Simulation summary

r2SCAN meta-GGA predicts that BaAg4In2 (I4/mcm) has a L* of 80, a CIELAB red-green coordinate a* of -4, a b* of -1 and a CIE 1976 a,b chroma of 4. r2SCAN+rVV10 predicts that As16Te3 (R-3m) has a L* of 82, a CIELAB red-green coordinate a* of 1, a b* of -4 and a CIE 1976 a,b chroma of 4. r2SCAN meta-GGA predicts that the Ni-Pt-Zn compound NiPt3Zn4 (I4/mmm) has a L* of 80, a CIELAB red-green coordinate a* of 0.00, a b* of 5 and a CIE 1976 a,b chroma of 5. r2SCAN meta-GGA gives C15 HfW2 (Fd-3m) a L* of 81, a CIELAB red-green coordinate a* of 1, a b* of -3 and a CIE 1976 a,b chroma of 3. r2SCAN meta-GGA gives the Ni-Au-Zn compound Ni4AuZn5 (P4/mmm) a L* of 79, a CIELAB red-green coordinate a* of 1, a b* of 16 and a CIE 1976 a,b chroma of 16. r2SCAN meta-GGA predicts that the V-W-Mo compound V4W5Mo2 (C2/m) has a L* of 80, a CIELAB red-green coordinate a* of 1, a b* of 1 and a CIE 1976 a,b chroma of 1. r2SCAN meta-GGA gives the Nb-W-Mo compound Nb2WMo6 (C2/m) a L* of 82, a CIELAB red-green coordinate a* of 1, a b* of -1 and a CIE 1976 a,b chroma of 1. r2SCAN meta-GGA gives Sr2Cu2Ga (Immm) a L* of 83, a CIELAB red-green coordinate a* of -3, a b* of 9 and a CIE 1976 a,b chroma of 9. r2SCAN+rVV10 predicts that HgSe (Pm-3n) has a L* of 55, a CIELAB red-green coordinate a* of 9, a b* of -2 and a CIE 1976 a,b chroma of 9. r2SCAN meta-GGA gives the Y-Mg-Pt-In compound Y3Mg2Pt3In (Amm2) a L* of 77, a CIELAB red-green coordinate a* of -4, a b* of 3 and a CIE 1976 a,b chroma of 5. r2SCAN meta-GGA predicts that the Hf-Rh-Pd compound Hf2RhPd (C2/m) has a L* of 77, a CIELAB red-green coordinate a* of -2, a b* of 5 and a CIE 1976 a,b chroma of 5. r2SCAN meta-GGA gives Y3RhPd2 (Cmmm) a L* of 73, a CIELAB red-green coordinate a* of 5, a b* of 9 and a CIE 1976 a,b chroma of 10. r2SCAN meta-GGA predicts that the La-Rh-Al compound LaRhAl2 (Cmcm) has a L* of 77, a CIELAB red-green coordinate a* of 3, a b* of 3 and a CIE 1976 a,b chroma of 4. r2SCAN meta-GGA predicts that Sc2Ru5B2As (P4/mbm) has a L* of 73, a CIELAB red-green coordinate a* of 3, a b* of 0.00 and a CIE 1976 a,b chroma of 3. r2SCAN meta-GGA predicts that CoGe4 (cobalt germanide) (I4/mmm) has a L* of 78, a CIELAB red-green coordinate a* of -1, a b* of -2 and a CIE 1976 a,b chroma of 2. r2SCAN meta-GGA predicts that Sc2AuAl (Amm2) has a L* of 76, a CIELAB red-green coordinate a* of -2, a b* of 9 and a CIE 1976 a,b chroma of 9. r2SCAN meta-GGA gives the Ta-Ir compound Ta3Ir (Pm-3n) a L* of 83, a CIELAB red-green coordinate a* of 0.00, a b* of -4 and a CIE 1976 a,b chroma of 4. r2SCAN meta-GGA predicts that HfTiC (hafnium titanium carbide) (P3m1) has a L* of 65, a CIELAB red-green coordinate a* of 10, a b* of -5 and a CIE 1976 a,b chroma of 11. r2SCAN meta-GGA gives Ca2Pd3Pt (R-3m) a L* of 80, a CIELAB red-green coordinate a* of 3, a b* of 7 and a CIE 1976 a,b chroma of 8. r2SCAN meta-GGA gives YNi3P2 (yttrium nickel phosphide) (C2/m) a L* of 72, a CIELAB red-green coordinate a* of 1, a b* of 3 and a CIE 1976 a,b chroma of 3. r2SCAN meta-GGA gives CeFe2Si2 (cerium iron silicide) (I4/mmm) a L* of 74, a CIELAB red-green coordinate a* of 0.00, a b* of 3 and a CIE 1976 a,b chroma of 3. r2SCAN meta-GGA predicts that CaRuSb2 (calcium ruthenium antimonide) (P4/nmm) has a L* of 78, a CIELAB red-green coordinate a* of -1, a b* of 4 and a CIE 1976 a,b chroma of 4. r2SCAN meta-GGA predicts that the Sc-Pd-In compound ScPd14In (P4/mmm) has a L* of 82, a CIELAB red-green coordinate a* of 2, a b* of 2 and a CIE 1976 a,b chroma of 3. r2SCAN meta-GGA predicts that the Sr-Au-In-Al compound Sr2Au4InAl3 (P-4m2) has a L* of 88, a CIELAB red-green coordinate a* of -5, a b* of 4 and a CIE 1976 a,b chroma of 6. r2SCAN meta-GGA predicts that the Nb-Rh-In compound Nb3Rh4In (Pmma) has a L* of 80, a CIELAB red-green coordinate a* of 2, a b* of 1 and a CIE 1976 a,b chroma of 2. r2SCAN meta-GGA gives Mg2Rh5AlSi2 (magnesium rhodium aluminum silicide) (P4/mbm) a L* of 76, a CIELAB red-green coordinate a* of 1, a b* of 8 and a CIE 1976 a,b chroma of 8. r2SCAN meta-GGA predicts that Ca2Zn12Ga5 (R-3m) has a L* of 89, a CIELAB red-green coordinate a* of 1, a b* of -2 and a CIE 1976 a,b chroma of 2. r2SCAN meta-GGA gives Ce2InGe2 (cerium indium germanide) (P4/mbm) a L* of 78, a CIELAB red-green coordinate a* of 0.00, a b* of 2 and a CIE 1976 a,b chroma of 2. r2SCAN meta-GGA gives the Mg-Rh-Pd-Sn compound Mg3Rh2PdSn3 (P-62m) a L* of 74, a CIELAB red-green coordinate a* of 5, a b* of 5 and a CIE 1976 a,b chroma of 7. r2SCAN meta-GGA gives the Pd-Au-Bi compound Pd6AuBi2 (C2/m) a L* of 79, a CIELAB red-green coordinate a* of 2, a b* of 2 and a CIE 1976 a,b chroma of 3. r2SCAN+rVV10 predicts that In3Se (indium selenide) (R-3m) has a L* of 85, a CIELAB red-green coordinate a* of -1, a b* of -1 and a CIE 1976 a,b chroma of 2. r2SCAN meta-GGA gives LaY2Pd2AgIn3 (Amm2) a L* of 78, a CIELAB red-green coordinate a* of 1, a b* of 1 and a CIE 1976 a,b chroma of 2.